When wurtzite lithium iodide is calculated with DFT (PBEsol), the conventional cell volume is 127.2 Å³ and the number of formula units Z is 2.
We ran PET-OMAD-S (machine-learned potential) on orthorhombic MgCdSTe [Pmm2] and found that its conventional cell volume is 113.1 Å³, its number of formula units Z is 1 and its volume per atom is 28.29 Å³.
We ran DFT (PBEsol) on hexagonal In3CuNiPdY3 [P-6] and found that its conventional cell volume (Z = 1) is 182.4 Å³ and its volume per atom is 20.26 Å³.
When orthorhombic KTO [Pnma] is calculated with DFT (PBEsol), the conventional cell volume is 302.0 Å³ and the number of atoms in the cell is 20.
We ran DFT-LDA on tetragonal diindium pentatelluride [I4/m] and found that its conventional cell volume (Z = 2) is 459.7 Å³.
We ran r2SCAN meta-GGA on monoclinic Sn4Ni5Ba2 [C2/m] and found that its conventional cell volume (Z = 2) is 493.2 Å³ and its volume per atom is 22.42 Å³.
When tetragonal BePt4Ce2Si3 [P-4m2] is calculated with r2SCAN meta-GGA, the conventional cell volume (Z = 1) is 174.1 Å³.
We ran DFT (PBE) on orthorhombic SiGe [Imm2] and found that its conventional cell volume is 353.0 Å³ and its number of formula units Z is 8.
When orthorhombic Al2Ga3InN6 [C222] is calculated with r2SCAN meta-GGA, the conventional cell volume is 280.1 Å³, the number of formula units Z is 2 and the volume per atom is 11.67 Å³.
We ran PET-OMat-S (machine-learned potential) on Ag5Pd3 [I4/mmm] and found that its conventional cell volume (Z = 2) is 268.3 Å³.
We ran HSE06 hybrid DFT on rhombohedral Ca2STe [R-3m] and found that its conventional cell volume (hexagonal axes) is 330.9 Å³ and its number of atoms in the cell is 12.
We ran DFT (PBE) on tetragonal ScLaN2 [P4/mmm] and found that its conventional cell volume (4 atoms) is 61.86 Å³.
We ran DFT (PBEsol) on monoclinic SnAuPd4 [C2] and found that its conventional cell volume is 188.9 Å³, its number of atoms in the cell is 12 and its volume per atom is 15.74 Å³.
We ran r2SCAN meta-GGA on cubic TlRb2AsO3 [P213] and found that its conventional cell volume is 628.9 Å³ and its number of atoms in the cell is 28.
We ran r2SCAN+U on tetragonal FeZn3La8Ba4O20 [P-42m] and found that its conventional cell volume (36 atoms) is 554.8 Å³.
We ran LAK on antifluorite beryllium carbide and found that its conventional cell volume is 80.64 Å³, its number of formula units Z is 4 and its volume per atom is 6.720 Å³.
We ran r2SCAN+D3(BJ) on monoclinic CdPbBr2I2 [C2/m] and found that its conventional cell volume is 433.2 Å³, its number of formula units Z is 2 and its volume per atom is 36.10 Å³.
We ran r2SCAN meta-GGA on orthorhombic Cd3SSe2 [Imm2] and found that its conventional cell volume is 332.5 Å³ and its number of formula units Z is 2.
When monoclinic AgCu2AsSeS3 [Cm] is calculated with MACE-MPA-0 (machine-learned potential), the conventional cell volume is 332.6 Å³ and the number of atoms in the cell is 16.
When 4H-silicon carbide [P63mc] is calculated with r2SCAN meta-GGA, the conventional cell volume is 82.64 Å³ and the number of atoms in the cell is 8.
We ran r2SCAN meta-GGA on tetragonal Ta4As5 [I4/m] and found that its conventional cell volume (Z = 2) is 337.0 Å³ and its volume per atom is 18.72 Å³.
We ran HSE06 hybrid DFT on rhombohedral ZnCdSeS [R3m] and found that its conventional cell volume (hexagonal axes) is 291.1 Å³ and its number of atoms in the cell is 12.
When trigonal WHf2SSe5 [P3m1] is calculated with r2SCAN+rVV10, the conventional cell volume (9 atoms) is 207.9 Å³.
When monoclinic SrLi2Cs2F7 [C2/m] is calculated with r2SCAN meta-GGA, the conventional cell volume is 367.7 Å³ and the number of formula units Z is 2.
When tetragonal CuCo2Fe9 [P4/mmm] is calculated with r2SCAN meta-GGA, the conventional cell volume is 139.7 Å³, the number of formula units Z is 1 and the volume per atom is 11.64 Å³.
We ran r2SCAN meta-GGA on orthorhombic Ag4Hg4V3O16As [Cmc21] and found that its conventional cell volume (Z = 4) is 1590 Å³ and its volume per atom is 14.20 Å³.
We ran r2SCAN+U on tetragonal Fe3Co2K5O10 [P4] and found that its conventional cell volume (Z = 2) is 586.4 Å³.
When tetragonal RhMnSrP2 [I-4m2] is calculated with HSE06 hybrid DFT, the conventional cell volume (10 atoms) is 174.1 Å³.
When NbFeSb [F-43m] is calculated with r2SCAN+rVV10, the conventional cell volume (Z = 4) is 206.3 Å³.
We ran r2SCAN meta-GGA on tetragonal V5Sb4 [I4/m] and found that its conventional cell volume (Z = 2) is 369.0 Å³ and its volume per atom is 20.50 Å³.
When cubic AuMoTi2 [Fm-3m] is calculated with r2SCAN meta-GGA, the conventional cell volume (Z = 4) is 255.9 Å³.
When Ba2Mg6Sn3 [P-62m] is calculated with SevenNet-l3i5 (machine-learned potential), the conventional cell volume is 334.9 Å³ and the number of formula units Z is 1.